First-principles data

crystal	symmetry	theory	unit-cell volume (Z = 1) [Å³]	volume per atom [Å³]
SiSSe	Pmm2	HSE06+D3	71.05	23.68